Calculated properties

ordered In<sub>0.2</sub>Al<sub>0.8</sub>P<sub>0.4</sub>Sb<sub>0.6</sub> (space group #8) was studied in PBEsol, where its bulk elastic modulus equals 61 GPa.

Ca<sub>5</sub>Pd<sub>6</sub>Sn (space group #71) was studied in r2SCAN, where its electronic density of states N(E<sub>F</sub>) with SO coupling equals 0.37 per eV per atom.

Within r2SCAN, a Fe<sub>3</sub>GaGe<sub>2</sub>(10-10) slab (space group #191) is found to have a specific surface energy of 1.63 J m-2.

BaCaZnAs<sub>2</sub> (space group #36) (600 K) was studied in r²SCAN+rVV10, where its lattice thermal conductivity along the a axis within a single 100 nm grain equals 1.3 W/(m·K), its b-axis κ<sub>ph</sub> within one 100 nm crystallite equals 0.78 W/(m·K) and its lattice thermal conductivity along the c axis within a single 100 nm grain equals 0.87 W/(m·K).

Within r2SCAN, a BaScO<sub>3</sub>(221) slab (space group #221) is found to have a specific surface energy of 0.86 J m-2.

Within r2SCAN, LaPdAuAl<sub>2</sub> (space group #129) is found to have a La 5d orbital occupancy per atom of 2.1, a centre of gravity of the occupied La 5d states with respect to the Fermi energy of -2.37 eV, a La 4f orbital occupancy per atom of 0.2, a centre of gravity of the occupied La 4f states with respect to the Fermi energy of -1.93 eV, a Pd 4d orbital occupancy per atom of 9.3 and a centre of gravity of the occupied Pd 4d states with respect to the Fermi energy of -3.54 eV.

Mn<sub>2</sub>As (space group #129) was studied in r2SCAN, where its calculated electronic band gap equals 0.00 eV.

Within r2SCAN, Cu<sub>6</sub>ScO<sub>8</sub> (space group #225) is found to have a formation enthalpy of -1.24 eV/atom.